Simulation summary

DD-RSH-CAM gives HI2KSn (P21/m) (lattice fixed to that of KSnFI2) a calculated energy gap of 3.57 eV.

r²SCAN+U gives Mn3Fe2Sb(PO4)6 (P1) an effective mass of electrons at an angle of 11° to the crystallographic b axis of 0.96 m_e and an electron mass 10° off the a-axis of 1.0 m_e.

evGW0@r²SCAN gives ordered In0.75Ga0.25P0.75As0.25 (Amm2) (ε_biax = +2% in the (001) plane) a calculated energy gap of 1.08 eV.

r²SCAN+U gives BeF4V (Cmcm) a formation enthalpy of -3.22 eV/atom.

DFT-r2SCAN predicts that AlLaSi2 (P-3m1) has an electrical resistivity along the a axis at 300 K of 20 μΩ-cm and a ρ (I ∥ c) at 300 K of 180 μΩ-cm.

DFT-r2SCAN predicts that Cs3Cu20Te13 (Fm-3) has a shear modulus of 17.8 GPa, a Young's modulus of elasticity of 48.2 GPa, a negative ratio of transverse to axial strain of 0.35, a density ρ of 6.78 g/cm^3, a K of 54.0 GPa and a universal elastic anisotropy index of 0.95.

r²SCAN+U+rVV10 predicts that VO(HPO4)·2H2O (P21/c) has a mean combined spin moment of each V atom and the polarization it induces of 1 μB.

DFT-PBEsol gives Ir2Mo5VZr4 (Amm2) an average DOS within approximately ±0.4 eV of the Fermi level of 0.820 states/eV per atom.

r²SCAN+U+rVV10 predicts that Cl9Mn2PdRb3 (P-3m1) has an average Bader volume per Rb atom of 27.1 Å^3, an average Bader volume per Mn atom of 10.7 Å^3, an average Bader volume per Pd atom of 15.5 Å^3 and an average Bader volume per Cl atom of 28.5 Å^3.

DFT-r2SCAN gives Fe2MnPd (0 0 1) (Immm) a surface energy σ of 1.93 J/m².

DFT-r2SCAN gives ordered SnAs0.8P0.2 (I4/mmm) an average Bader volume per Sn atom of 21.4 Å^3, an average Bader volume per As atom of 25.4 Å^3 and an average Bader volume per P atom of 24.5 Å^3.

DFT-r2SCAN gives InLa2Pt3Sn4 (P-4m2) a Re ε_r at 633 nm wavelength of 4.2 and an imaginary part of the dielectric constant at a wavelength of 633 nm of 18.

DFT-r2SCAN gives La2Ru2Si (C2/c) (remark: metallic, and in good metals electrons carry most of the heat) a B/G of 3.82, a speed of sound (longitudinal) of 3.93 km/s, a transverse sound velocity of 1.73 km/s, a Debye sound velocity v_D of 1.95 km/s, a Debye temperature (Θ_D) of 209 K and a minimum lattice thermal conductivity of 0.53 W m⁻¹ K⁻¹.

r²SCAN+rVV10 predicts that Ga2Se4Te (I4/m) (evaluated at temperature T = 600 K) has a frequency below which phonons contribute 50% of κ_L of 40 cm^-1 and a frequency below which phonons contribute 90% of κ_L of 103 cm^-1.

r²SCAN+rVV10 predicts that Br6GeSn2 (P-3m1) has a Ge–Br nearest-neighbor distance of 2.85 Å and a Sn–Br nearest-neighbor distance of 2.98 Å.

r²SCAN+U gives FeGeO3 (P1) a calculated smallest valence-to-conduction band separation at the same k-point of 2.16 eV and a calculated SOC-corrected band gap of 2.03 eV.

r²SCAN+rVV10 gives GeH on MoSSe an interlayer binding energy per unit area of 9.99 meV Å⁻², a van der Waals gap of 2.75 Å and an interface dipole barrier of -0.002 eV.

DFT-r2SCAN predicts that RuSnZn (I4/mmm) has a density of states at the Fermi level of 0.56 per eV per atom.

r²SCAN+U predicts that Cu2O5Tm2 (Pna21) (remark: 4f levels left out) has a calculated energy gap of 2.07 eV.

r²SCAN+rVV10 with HSE06 band edges gives NaCl (110) on a Sc2Se3 (001) substrate a VBM of NaCl relative to Sc2Se3 of -3.62 eV and a CBM of NaCl relative to Sc2Se3 of 1.82 eV.

DFT-r2SCAN predicts that GaIr2Ta (I4/mmm) (remark: metallic, and in good metals electrons carry most of the heat) has a B/G of 2.83, a speed of sound (longitudinal) of 4.82 km/s, a transverse sound velocity of 2.36 km/s, a Debye sound velocity v_D of 2.65 km/s, a Debye temperature (Θ_D) of 321 K and a minimum lattice thermal conductivity of 0.87 W m⁻¹ K⁻¹.

DFT-r2SCAN gives Ba3Fe2O5Te (P4/mmm) an electron DOS mass m_de of 19 m_e, a N_C (300 K) of 2.1e+21 cm^-3, an energy difference from the first conduction band to the next with the same spin of 0.00 eV, a hole effective mass m_p* of 0.73 m_e, a hole density-of-states effective mass of 8.5 m_e and a N_v at 300 K of 6.2e+20 cm^-3.

DFT-r2SCAN predicts that F6ScTl (R-3) (+3.6% [0001] uniaxial strain) (remark: doubtful: two programs disagree under PBEsol) has a mean atomic volume of 15.0 A^3/atom.

DFT (LDA) predicts that La2SiBr2 (R-3m) has an electron band mass of 0.30 m_e.